Computed values

* AgNbO$_{3}$ (space group C2/m): r2SCAN meta-GGA cell volume 570.0 Å³, number of formula units Z 8
* zincochromite (ZnCr$_{2}$O$_{4}$): AM05 cell volume (56 atoms) 566.2 Å³
* LaMgCu$_{2}$Ge$_{2}$ (space group P$\bar{3}$m1): r2SCAN meta-GGA cell volume 110.8 Å³, number of atoms in the cell 6
* Si$_{3}$C (space group R3m): DFT (PBEsol) cell volume (hexagonal axes, Z = 3) 169.5 Å³
* LaCuSi (space group P63/mmc): DFT (PBEsol) cell volume 124.4 Å³, number of formula units Z 2, volume per atom 20.74 Å³
* SrCa3Cu2 (space group P4mm): r2SCAN+SOC cell volume 180.4 Å³, number of atoms in the cell 6
* Sr$_{2}$Zn$_{2}$HgAl (space group P$\bar{6}$m2): SG4 cell volume (6 atoms) 153.6 Å³, volume per atom 25.60 Å³
* La2Ru3Mn (space group R-3m): SevenNet-l3i5 (machine-learned potential) cell volume (hexagonal axes, Z = 3) 339.2 Å³, volume per atom 18.84 Å³